| Compound | Space group | System | Method | Remark | Result |
|---|---|---|---|---|---|
| Ti3W(PO4)6 | R3 | C on O's site, site 9b at 0.18 0.72 0.83 | HSE06 | further charges may be stable | transition level above valence band (+1/0) 2.97 eV; transition level below conduction band (+1/0) 0.96 eV; transition level above valence band (0/-1) 3.57 eV; transition level below conduction band (0/-1) 0.36 eV |
| tetragonal CuGaSiSe4 | I-4, no. 82 | T = 600 K | r2SCAN | - | frequency below which heat is carried (50%) 37 cm-1; frequency below which heat is carried (90%) 59 cm-1 |